Q: What does r²SCAN give for Cu3Sn (Cmcm) (at 300 K)?
A: The median phonon MFP for thermal transport is 6.4 nm, the κ-weighted median phonon speed is 1.8 km s⁻¹ and the median lifetime of heat-carrying phonons is 2.6 ps.

Task: estimate the r2SCAN+rVV10 result for rhombohedral CsLuS2 (R-3m, rhombohedral) (300 K).
Answer: median phonon MFP for thermal transport 29 nm, κ-weighted median phonon speed 1.9 km s⁻¹ and median lifetime of heat-carrying phonons 15 ps

Q: What does r2SCAN+U give for Ba4FeTaO8 (Cmmm) (at 600 K)?
A: The median phonon MFP for thermal transport is 18 nm, the κ-weighted median phonon speed is 2.5 km s⁻¹ and the median lifetime of heat-carrying phonons is 6.3 ps.

Q: What does r²SCAN give for cubic FeRuSnTi (F-43m, cubic) (300 K)?
A: The median phonon MFP for thermal transport is 45 nm, the κ-weighted median phonon speed is 2.9 km s⁻¹ and the median lifetime of heat-carrying phonons is 14 ps.

Task: estimate the r²SCAN result for cubic CsO6Se2Y (Pa-3, cubic) (300 K).
Answer: median phonon MFP for thermal transport 18 nm, κ-weighted median phonon speed 2.1 km s⁻¹ and median lifetime of heat-carrying phonons 8.6 ps

Q: What does r2SCAN+rVV10 give for monoclinic As3Ge2Si (C2/m, monoclinic) (300 K)?
A: The median phonon MFP for thermal transport is 120 nm, the κ-weighted median phonon speed is 2.2 km s⁻¹ and the median lifetime of heat-carrying phonons is 47 ps.

Q: What does r²SCAN give for rhombohedral MgO6PtSc2 (R-3, rhombohedral) (600 K)?
A: The median phonon MFP for thermal transport is 20 nm, the κ-weighted median phonon speed is 3.4 km s⁻¹ and the median lifetime of heat-carrying phonons is 5.6 ps.

Q: What does r²SCAN give for orthorhombic Ca3MgSn2 (Ibam, orthorhombic) (600 K)?
A: The median phonon MFP for thermal transport is 12 nm, the κ-weighted median phonon speed is 2.4 km s⁻¹ and the median lifetime of heat-carrying phonons is 4.5 ps.